When Cu3 Hf1 Pt4 (I4/mmm) is calculated with DFT (r2SCAN), the unit-cell volume (Z = 2) is 231.4 Å³.